* Ca8 Mg1 (I4/mmm, no. 139): r2SCAN absorption of a small sphere in water (400 to 700 nm) 77 μm²/μm³, absorption of a small sphere in water (700 to 1350 nm) 5.1 μm²/μm³